DFT results

r²SCAN run on Cu₂Ir₂La₃Zn₄ in Immm finished: volume of the unit cell = 429.9 Å³, number of atoms in the cell = 22
AM05 run on BaMgSi3 in I-4m2 finished: conventional cell volume = 215.2 Å³, number of formula units Z = 2, volume per atom = 21.52 Å³
GGA-PBEsol run on AlNbRu in Pmma finished: unit cell volume (Z = 8) = 366.2 Å³
rigid-ion Morse (force field) run on GeO₈SiZr₂ in Imm2 finished: cell volume = 263.0 Å³, number of formula units Z = 2
optB86b-vdW run on Dy₂O₃ in Ia3̄ finished: volume of the conventional unit cell = 1194 Å³, number of formula units Z = 16, volume per atom = 14.92 Å³
r²SCAN run on LiMn₂Rh₅Sb₂ in R3m finished: unit cell volume (hexagonal axes, Z = 3) = 445.5 Å³
HSE06 run on Ag2InGaSe4 in I-4 finished: unit cell volume = 466.9 Å³, number of formula units Z = 2
SevenNet-0 (machine-learned potential) run on Na₂O₆SSi in R3 finished: cell volume V (hexagonal axes, Z = 3) = 301.3 Å³, volume per atom = 10.04 Å³
MACE-MPA-0 (machine-learned potential) run on Ag₆PS₆Sb in R3 finished: volume of the unit cell (hexagonal axes) = 959.3 Å³, number of atoms in the cell = 42
rev-vdW-DF2 run on Pt₅SSe₈Te in P3m1 finished: volume of the conventional unit cell = 309.6 Å³, number of atoms in the cell = 15
HSE06 run on BaO₆V₂ in C222 finished: volume of the conventional unit cell (Z = 6) = 859.1 Å³
SOGGA11 run on Ge₂SiSn in P4̄m2 finished: conventional cell volume = 98.63 Å³, number of formula units Z = 1
r²SCAN+rVV10 run on BiO₅Ru in C2/c finished: unit cell volume (Z = 4) = 361.8 Å³
r²SCAN+D4 run on GeSb4Te4 in P-3m1 finished: unit cell volume = 279.4 Å³, number of formula units Z = 1
GGA-PBEsol run on AsBa₄BrClRh in P2/m finished: volume of the conventional unit cell = 274.2 Å³, number of formula units Z = 1
r²SCAN+rVV10 run on KHgAu(CN)3 in C2/m finished: cell volume V = 668.5 Å³, number of atoms in the cell = 36
MACE-MPA-0 (machine-learned potential) run on Ni₃Si₂V in P6̄m2 finished: unit cell volume = 69.10 Å³, number of formula units Z = 1
HSE06 run on AgCu₃Pt in R3m finished: unit cell volume (hexagonal axes) = 208.2 Å³, number of atoms in the cell = 15
r²SCAN run on EuRbSe₂ in R3̄m finished: unit cell volume (hexagonal axes) = 392.2 Å³, number of atoms in the cell = 12, volume per atom = 32.68 Å³
r²SCAN+rVV10 run on K₂NpS₄Sr in P2/m finished: cell volume (Z = 1) = 219.7 Å³
GGA-PBEsol run on C₄Cs₄CuIr in P3̄m1 finished: volume of the conventional unit cell = 278.2 Å³, number of formula units Z = 1
AM05 run on Al₂BaO₆Zr in P4/mmm finished: cell volume = 104.1 Å³, number of atoms in the cell = 10
r²SCAN run on LuMg₂O₆Sb in R3̄ finished: volume of the conventional unit cell (hexagonal axes) = 364.8 Å³, number of atoms in the cell = 30
GGA-PBE run on Ta4B7 in P-6m2 finished: unit cell volume (Z = 1) = 108.1 Å³